Calculated properties

Calculations on Al2RhTi in P-6m2 with PET-MAD-S 1.6 (machine-learned potential) yield a volume of the unit cell of 61.15 Å³, a number of atoms in the cell of 4 and a volume per atom of 15.29 Å³.
With PBEsol, we obtain for ScIn2GaO6 in R3 a volume of the unit cell (hexagonal axes, 30 atoms) of 348.4 Å³.
With rVV10, we obtain for TiW3S6Te2 in P3m1 a volume of the unit cell of 248.5 Å³, a number of atoms in the cell of 12 and a volume per atom of 20.71 Å³.
Calculations on RhNi2Nb2 in P4/mbm with r²SCAN yield a volume of the unit cell (10 atoms) of 141.1 Å³ and a volume per atom of 14.11 Å³.
With r²SCAN, we obtain for Au2AgCu in P4/mmm a volume of the unit cell (Z = 1) of 63.80 Å³.
Calculations on rock-salt NpTe with r2SCAN+rVV10 yield a volume of the unit cell (Z = 4) of 246.6 Å³.
Calculations on zinc-blende AlP in F-43m with r²SCAN yield a volume of the unit cell (8 atoms) of 163.9 Å³.
Calculations on PtW2Si5 in P4/mmm with PET-OMat-S (machine-learned potential) yield a volume of the unit cell (8 atoms) of 114.5 Å³.
With HSE06, we obtain for NiNa2F4 in Pbam a volume of the unit cell (Z = 2) of 168.7 Å³.
With r²SCAN, we obtain for Ti2BiNaO6 in P4mm a volume of the unit cell (10 atoms) of 126.4 Å³.
Calculations on V3TiC4 in Pmm2 with r²SCAN yield a volume of the unit cell (8 atoms) of 93.78 Å³.
With r²SCAN, we obtain for Mg4IrPd2 in R-3m a volume of the unit cell (hexagonal axes, 21 atoms) of 364.4 Å³.
Calculations on ordered In0.5Ga0.5S in R3m with PBE+D3(BJ) yield a volume of the unit cell (hexagonal axes, 12 atoms) of 284.9 Å³.
With r²SCAN, we obtain for SnZn4CsSb2 in P4/mmm a volume of the unit cell (Z = 1) of 217.4 Å³.
With r²SCAN, we obtain for ordered Ga0.4Al0.6P0.2Sb0.8 in R3m a volume of the unit cell (hexagonal axes, 30 atoms) of 819.1 Å³ and a volume per atom of 27.30 Å³.
With MACE-MPA-0 (machine-learned potential), we obtain for Sc4OSe3 in Cmmm a volume of the unit cell (Z = 2) of 293.3 Å³ and a volume per atom of 18.33 Å³.
With r²SCAN, we obtain for Co2PaSi2 in I4/mmm a volume of the unit cell (10 atoms) of 146.9 Å³.
With r2SCAN+rVV10, we obtain for chalcopyrite InCuTe2 a volume of the unit cell (16 atoms) of 477.0 Å³.
With PET-OMat-S (machine-learned potential), we obtain for TaTiC2 in R-3m a volume of the unit cell (hexagonal axes) of 128.9 Å³ and a number of atoms in the cell of 12.
Calculations on InRu3SiGe in I4/mmm with PET-OMat-S (machine-learned potential) yield a volume of the unit cell of 347.9 Å³ and a number of atoms in the cell of 24.
Calculations on CsScSSe in R3m with r²SCAN yield a volume of the unit cell (hexagonal axes, 12 atoms) of 331.9 Å³.
With PET-OMAD-S (machine-learned potential), we obtain for Ti4Zr4SiGe3 in I4mm a volume of the unit cell of 421.2 Å³ and a number of formula units Z of 2.
With PET-OMAD-S (machine-learned potential), we obtain for ordered Zn0.2Cd0.4Hg0.4Se0.4Te0.6 in Cm a volume of the unit cell (20 atoms) of 611.3 Å³.
With r2SCAN+rVV10, we obtain for CaS2O3·6H2O in P-1 a volume of the unit cell of 436.3 Å³ and a number of atoms in the cell of 48.